formula  space group  functional  remark  total spin moment [μB per formula unit]
Zn2AlIn2MnS8  C2/m  DFT-r2SCAN  another spin order may be lower  4.00
MnRb2F5  P4/mmm  DFT-PBE  -  0.00
Zr25Ge6N8Te4  C2/m  DFT-r2SCAN  the magnetic order is undecided  0.09
NiZn3O4  Cmmm  DFT-PBEsol  not the ground state  2.0
Pd5Ba5Na4  Pm  DFT-PBEsol  -  0.00
Al2InVSr2S8  P-42m  DFT-r2SCAN  another spin order may be lower  2.00
Li6Mg3Bi4  R3m  DFT-r2SCAN  -  0.00
TiSc2SrS6  P-31m  DFT-r2SCAN  -  0.00
Co2Lu2Cl  P63/mmc  DFT-r2SCAN  the magnetic order is undecided  2.78
AuPtScLu  F-43m  DFT-r2SCAN  -  0.00
PuIn2FeO8  Cmmm  r²SCAN+U  -  0.00
CrMnC2O6  R-3  DFT-PBE  another spin order may be lower  1.0